First-principles data

r²SCAN run on BNi₃W₂ [P6₃/mmc, hexagonal] finished: unit-cell volume (Z = 2) = 134.0 Å³, volume per atom = 11.17 Å³
PET-MAD-S 1.6 (machine-learned potential) run on InGa4AlP6 [P3m1] finished: unit-cell volume = 254.2 Å³, number of formula units Z = 1, volume per atom = 21.18 Å³
PET-OMAD-S (machine-learned potential) run on O₃SiZn [Ibam, orthorhombic] finished: unit-cell volume = 556.3 Å³, number of formula units Z = 8
PET-OMat-S+D3(BJ) (machine-learned potential) run on KAuCdS2 [P2/c] finished: unit-cell volume (Z = 2) = 253.3 Å³
GGA-PBEsol run on AuPt [Pm, monoclinic] finished: unit-cell volume (8 atoms) = 127.2 Å³
PET-OMat-S (machine-learned potential) run on GdNiPd3In [R3m] finished: unit-cell volume (hexagonal axes, Z = 3) = 317.2 Å³
r²SCAN run on Co₃RuTaTi [R3m, rhombohedral] finished: unit-cell volume (hexagonal axes, 18 atoms) = 231.9 Å³
GGA-PBEsol run on AlCuSeTe [I2₁2₁2₁, orthorhombic] finished: unit-cell volume (16 atoms) = 383.6 Å³, volume per atom = 23.98 Å³